Simulation summary

r2SCAN run on Ag5PS4Br2 [#38] finished: effective mass of holes in the b direction = 0.97 mₑ, hole effective mass along [100] = 2.1 mₑ, hole mass parallel to the c-axis = 2.4 mₑ
r2SCAN run on Pd-Au-Bi compound Pd3Au2Bi [#164] finished: average volume of palladium atoms by Bader partitioning = 16.2 Å^3, average volume of gold atoms by Bader partitioning = 18.6 Å^3, average volume of bismuth atoms by Bader partitioning = 19.0 Å^3
r2SCAN run on Ag12Sb4S13 [#217] finished: average volume per atom = 24.1 Å³/atom
r²SCAN+rVV10 run on La4As3S [#65] finished: imaginary part of the dielectric constant due to interband transitions at 3 eV = 6.7, imaginary part of the dielectric constant due to interband transitions at 5 eV = 7.6
QSGW run on ZnHfN2 [P3m1], at 20 GPa finished: theoretical lowest direct band-gap energy E_dir = 4.481 eV
r2SCAN run on BeGeAsP [#9] finished: convex hull distance ΔE_hull = 3 meV/atom, E_coh = 3.77 eV per atom, D_calc = 4.19 g/cm³
HSE06 run on Er2MgGe2 [P4/mbm] finished: σa/τ (undoped, 300 K) = 140 ×10¹⁸ per Ω m s, σa/τ (undoped, 600 K) = 140 ×10¹⁸ per Ω m s, σa/τ (undoped, 900 K) = 140 ×10¹⁸ per Ω m s, undoped electrical conductivity over relaxation time along the c axis at 300 K = 260 ×10¹⁸ per Ω m s, undoped electrical conductivity over relaxation time along the c axis at 600 K = 260 ×10¹⁸ per Ω m s, undoped electrical conductivity over relaxation time along the c axis at 900 K = 260 ×10¹⁸ per Ω m s
r²SCAN+rVV10 run on magnesium mercury cadmium selenide MgHg2CdSe4 [#121] finished: in-plane electron effective mass m*ab = 0.081 mₑ, me* along c = 0.093 mₑ
r2SCAN run on cubic ZrOS, neutral S vacancy (V_S), sulfur chemical potential at its upper limit finished: formation energy = 3.94 eV
HSE06 run on barium gadolinium chloride Ba2GdCl7 [#14], (102) surface plane, 2 Cl termination above Cl, from the bulk band edges finished: surface ionization potential = 8.25 eV
r2SCAN run on K2ScBO4 [#82] finished: direction-averaged hole mass mh (harmonic mean) = 2.140 mₑ
HSE06 run on C11H16N2O4S [#4] finished: theoretical energy gap = 3.66 eV
r2SCAN run on Ga4CO4 [#36], 300 K finished: cubic anharmonic force as a percentage of the harmonic force at classical thermal displacements = 16, four-phonon percentage of the total scattering rate of heat-carrying phonons = 6, percentage contribution of tunneling to thermal conductivity = 1
r2SCAN run on Rb4Ge3B6O17 [Cc] finished: hole mass 4° off the bc-plane normal = 50 mₑ
r2SCAN run on Nb-W-Mn compound Nb3WMn8 [#156] finished: resistivity × MFP, worst axis = 35.9 ×10⁻¹⁶ Ω m²
r²SCAN + spin-orbit coupling run on Ti4Mn3Ir [Pmmm] finished: net spin magnetization = 0.17 T
r2SCAN run on hafnium iron germanide HfFeGe [#129] finished: distance between the nearest iron and germanium atoms = 2.52 Å, distance between the nearest hafnium and germanium atoms = 2.73 Å
r²SCAN+rVV10 run on C12H16Cl2CuN8 [#15] finished: principal component of the electric field gradient at the copper site = -8.00 ×10²¹ V/m², EFG asymmetry (Cu) = 0.05, magnitude of the Cu quadrupole coupling constant = 42.6 MHz, highest nuclear quadrupole resonance frequency of copper = 21.3 MHz, principal component of the electric field gradient at the chlorine site = -1.80 ×10²¹ V/m², EFG asymmetry (Cl) = 0.33
r2SCAN run on lithium platinum oxide Li8PtO6 [#148] finished: convex hull distance ΔE_hull = 0.0 meV/atom, E_coh = 4.15 eV per atom, D_calc = 4.59 g/cm³, heat of formation with spin-orbit effects included = -1.802 eV per atom
r²SCAN+rVV10 with HSE06 band edges run on P-62m SrP(10-10) on P21/c ZrO2(111) finished: VBO (film − the substrate) = 3.05 eV, CBO (film − the substrate) = -1.02 eV
DD-r²SCANH run on C4H8N2O2Se [#2], (010) biaxial strain, ε = -0.5% finished: theoretical energy gap = 4.89 eV
LDA+SOC run on TaO [R-3m] finished: lowest optical phonon frequency at Γ (imaginary shown as negative) = 186.2 cm^-1
r2SCAN run on Ba2BiScTi2O9 [#65] (remark: has imaginary modes; without LO-TO splitting) finished: ω_max(Γ) = 773 cm^-1
r2SCAN run on gallium chromium hafnium selenide GaCr3HfSe8 [#160] finished: average phonon frequency of the Ga atoms = 167 cm^-1, average phonon frequency of the Cr atoms = 218 cm^-1, average phonon frequency of the Hf atoms = 116 cm^-1, average phonon frequency of the Se atoms = 157 cm^-1
r2SCAN run on yttrium copper selenide Y2Cu2Se [#187] finished: D_calc = 5.950 g/cm³, mean NN distance = 2.732 Å, a = 4.031 Å, c-axis lattice parameter = 7.613 Å, average distance from the Se site to its 6 nearest neighbors = 3.021 Å
r2SCAN run on D019 La3Al finished: K0 = 39 GPa
r²SCAN shifted to the HSE06 gap run on strontium hafnium sulfide SrHfS3 [#11] finished: theoretical E_onset − Eg = 0.58 eV, direct optical absorption onset E_onset at 10 μm⁻¹ = 3.28 eV, 589 nm absorption coefficient due to k-conserving transitions = 0.059 per μm, theoretical maximum power conversion efficiency of a 0.5 μm thick solar cell from direct absorption = 11.6 %
r2SCAN run on Fe-Rh-Pt compound FeRh3Pt12 [#123] finished: Fe 3d PDOS at EF (states/eV/Fe atom) = 0.58, Rh 4d PDOS at EF (states/eV/Rh atom) = 1.77, Pt 5d PDOS at EF (states/eV/Pt atom) = 0.99
r²SCAN + spin-orbit coupling run on C11H15Cl2NO6 [#2] finished: SOC-induced valence-band spin splitting = 0.00 meV, valence-band spin-splitting coefficient α = 0.00 eV Å, conduction band spin-splitting energy = 0.00 meV, spin-splitting parameter α of the conduction band = 0.00 eV Å
r2SCAN run on Ta-Rh compound TaRh2 [#62] finished: unscreened Drude plasma frequency ħω_p = 2.74 eV, minimum principal-axis bare plasma energy ħω_p,min = 2.49 eV, lowest plasmon energy = 11.37 eV, solar absorptance of an opaque sample = 44 %, visible light transmittance of a 10 nm film = 19 %, hyperbolic window width = 0.00 eV
r2SCAN run on zinc gold oxide ZnAu2O4 [#141], 300 K finished: a-axis phonon thermal conductivity κph = 13 W/m-K, b-axis lattice thermal conductivity = 13 W/m-K, κL,c = 1.8 W/m-K
r2SCAN run on CdScIO6 [#163] finished: CBM effective mass = 0.46 mₑ